Crystal  Theory  E_rel (start = 0) [eV]
Si: silicon with 3 N added, in charge state +1, structure 8a02b5  Ours   (PBEsol)  -3.60
Ru: the Ru(0001) surface with 1 C and 3 O added, structure 33672b  Ours   (PBEsol)  -0.43
InP: the InP(110) surface with 2 O, 1 Si and 2 H added, structure e77960  DFT (r2SCAN)  -3.96
HfO2: polar orthorhombic HfO2 with 1 Si, 1 Y and 1 H added, and 2 Hf removed, structure 9c29ad  DFT (r2SCAN)  -0.56